Calculated properties

| compound | symmetry | case | theory | result |
|---|---|---|---|---|
| VTiO3 | C2/c | random alloy | r2SCAN+U | mean nearest neighbour distances (V–O) 2.08 Å; mean nearest neighbour distances (Ti–O) 2.01 Å |
| Ca0.75Ba0.25Zn2Si2 | I4/mmm, No. 139 | chemically disordered alloy | r²SCAN | mean nearest neighbour distances (Ba–Zn) 3.35 Å; mean nearest neighbour distances (Ba–Si) 3.30 Å; mean nearest neighbour distances (Ca–Zn) 3.30 Å; mean nearest neighbour distances (Ca–Si) 3.23 Å |
| Cu2MgSiSe0.417S3.583 | Pmn21, No. 31 | chemically disordered alloy | r²SCAN | mean nearest neighbour distances (Cu–Se) 2.42 Å; mean nearest neighbour distances (Cu–S) 2.30 Å; mean nearest neighbour distances (Mg–Se) 2.56 Å; mean nearest neighbour distances (Mg–S) 2.46 Å; mean nearest neighbour distances (Si–Se) 2.27 Å; mean nearest neighbour distances (Si–S) 2.15 Å |
| GdAl0.375Ti0.625O3 | Pnma, No. 62 | chemically disordered alloy | r2SCAN+U | mean nearest neighbour distances (Ti–O) 2.04 Å; mean nearest neighbour distances (Al–O) 1.94 Å |
| LaCu0.25Rh0.75Ge2 | Cmcm | random alloy | r²SCAN | mean nearest neighbour distances (Cu–Ge) 2.48 Å; mean nearest neighbour distances (Rh–Ge) 2.48 Å |
| Ag0.133Pb0.867Te | Fm-3m, No. 225 | chemically disordered alloy | r2SCAN+rVV10 | mean nearest neighbour distances (Pb–Te) 3.22 Å; mean nearest neighbour distances (Ag–Te) 3.08 Å |
| Co0.048Hf0.952Se2 | P-3m1, No. 164 | chemically disordered alloy | r2SCAN+rVV10 | mean nearest neighbour distances (Hf–Se) 2.67 Å; mean nearest neighbour distances (Co–Se) 2.49 Å |
| Mo0.143Zr0.857S2 | P-3m1, No. 164 | chemically disordered alloy | r2SCAN+rVV10 | mean nearest neighbour distances (Zr–S) 2.56 Å; mean nearest neighbour distances (Mo–S) 2.48 Å |
| Si0.633Ir0.367C | F-43m | random alloy | r²SCAN | mean nearest neighbour distances (Si–C) 1.89 Å; mean nearest neighbour distances (Ir–C) 2.01 Å |
| Cu2Zn0.75Mg0.25SiS4 | Pmn21, No. 31 | chemically disordered alloy | r²SCAN | mean nearest neighbour distances (Zn–S) 2.35 Å; mean nearest neighbour distances (Mg–S) 2.44 Å |
| Mg0.75Zn0.25WO4 | P2/c | random alloy | r²SCAN | mean nearest neighbour distances (Mg–O) 2.09 Å; mean nearest neighbour distances (Zn–O) 2.11 Å |
| Y0.75Fe0.25Pd3 | Pm-3m, No. 221 | chemically disordered alloy | r²SCAN | mean nearest neighbour distances (Fe–Pd) 2.79 Å; mean nearest neighbour distances (Y–Pd) 2.88 Å |